Formula & Symmetry & Method & Remark & Result \\
\hline
SnPbSeS & P4/mmm & SevenNet-l3i5 (machine-learned potential) & - & unit cell volume 109.4 Å³; number of atoms in the cell 4 \\
intermetallic FeCo$_{2}$Ni & P4/mmm & DFT-LDA & - & unit cell volume (Z = 1) 40.57 Å³; volume per atom 10.14 Å³ \\
CuPt-ordered In$_{2}$AsSb & - & PET-OMat-S (machine-learned potential) & - & unit cell volume (hexagonal axes) 397.0 Å³; number of formula units Z 3 \\
Hg2Ga2Se3Te & P3m1 & PBE+D3(BJ) & - & unit cell volume 216.0 Å³; number of formula units Z 1; volume per atom 26.99 Å³ \\
intermetallic Pt$_{4}$Al & I4/m & EAM (force field) & - & unit cell volume (Z = 2) 150.1 Å³ \\
GeSe & P63mc & rev-vdW-DF2 & - & unit cell volume 114.2 Å³; number of formula units Z 2 \\
MoPd2Au2 & P-3m1 & SevenNet-l3i5 (machine-learned potential) & - & unit cell volume (Z = 1) 82.48 Å³; volume per atom 16.50 Å³ \\
SrAl2Te4 & I422 & r2SCAN meta-GGA & - & unit cell volume (Z = 2) 474.5 Å³ \\
Sn$_{12}$Au$_{11}$ReMg$_{6}$Sc$_{6}$ & Pm & r2SCAN meta-GGA & - & unit cell volume (36 atoms) 808.6 Å³ \\
chalcopyrite CaGeN$_{2}$ & - & HSE06 hybrid DFT & - & unit cell volume (16 atoms) 210.4 Å³ \\
V$_{4}$N$_{2}$PAs & P$\bar{6}$m2 & r2SCAN meta-GGA & - & unit cell volume (8 atoms) 90.16 Å³ \\
CsKIn2F6 & R3 & r2SCAN meta-GGA & - & unit cell volume (hexagonal axes) 590.3 Å³; number of formula units Z 3 \\
rhombohedral antimony telluride & - & rev-vdW-DF2 & - & unit cell volume (hexagonal axes) 490.0 Å³; number of formula units Z 3 \\
La2AgNiSb2 & P-6m2 & PET-OMat-S (machine-learned potential) & - & unit cell volume (Z = 1) 153.2 Å³ \\
intermetallic CoPd & P6$_{3}$/mmc & DFT (PBEsol) & - & unit cell volume (4 atoms) 51.04 Å³ \\
BaAg2Al2 & I4/mmm & DFT (PBE) & - & unit cell volume (10 atoms) 243.0 Å³; volume per atom 24.30 Å³ \\
Mg2CuGaTe4 & I-42m & MS2 & - & unit cell volume (16 atoms) 480.8 Å³ \\
Li$_{2}$TiF$_{6}$ (lithium hexafluorotitanate) & P$\bar{3}$1m & r2SCAN meta-GGA & - & unit cell volume 89.81 Å³; number of atoms in the cell 9 \\
Zr$_{2}$Si (dizirconium silicide) & I4/mcm & r2SCAN meta-GGA & - & unit cell volume (Z = 4) 232.8 Å³; volume per atom 19.40 Å³ \\
calcium tin lead telluride Ca$_{2}$Sn$_{3}$PbTe$_{6}$ & C2 & DFT-LDA & - & unit cell volume (24 atoms) 743.8 Å³ \\
intermetallic Cr$_{5}$Mn & C2/m & r2SCAN meta-GGA & - & unit cell volume 159.7 Å³; number of atoms in the cell 12; volume per atom 13.31 Å³ \\
zirconium ruthenium bromide ZrRuBr$_{6}$ & P31m & r²SCAN+rVV10 & - & unit cell volume (8 atoms) 229.6 Å³ \\
intermetallic Mn$_{3}$Co$_{3}$Sn$_{2}$ & P4mm & SevenNet-l3i5 (machine-learned potential) & not the ground state & unit cell volume (Z = 1) 108.1 Å³ \\
elpasolite InNaRb$_{2}$F$_{6}$ & - & DFT (PBEsol) & - & unit cell volume 655.0 Å³; number of formula units Z 4 \\
AlGaAsSb & Pmm2 & r²SCAN+D3(BJ) & - & unit cell volume 102.1 Å³; number of formula units Z 1 \\
Ag2CuPS4 & I-4 & r2SCAN meta-GGA & - & unit cell volume 318.7 Å³; number of atoms in the cell 16 \\
hydrogen bromide phase III & - & DFT-LDA & - & unit cell volume 147.5 Å³; number of formula units Z 4 \\
lanarkite-type dilead molybdate & - & r2SCAN meta-GGA & - & unit cell volume (Z = 4) 559.7 Å³ \\
intermetallic AlCu & Pm$\bar{3}$m & r²SCAN+SOC & - & unit cell volume 25.83 Å³; number of atoms in the cell 2; volume per atom 12.92 Å³ \\
Li5Cu7 & C2/m & r2SCAN meta-GGA & - & unit cell volume (24 atoms) 291.6 Å³ \\
lanthanum yttrium selenide La$_{3}$YSe$_{6}$ & R$\bar{3}$ & r2SCAN meta-GGA & - & unit cell volume (hexagonal axes) 1969 Å³; number of atoms in the cell 60; volume per atom 32.82 Å³ \\
C$_{2}$N$_{2}$ (cyanogen) & Pbca & HSE06+D3 & - & unit cell volume 278.0 Å³; number of atoms in the cell 16; volume per atom 17.38 Å³ \\